{"compound": "MnYCsCl₆", "space_group": "P312, trigonal", "method": "BLYP", "total magnetic moment [μB/formula unit]": 5.00}
{"compound": "Ni₇Si", "space_group": "Fm3̄m, cubic", "method": "PBEsol", "net moment per formula unit [μB]": 2.41}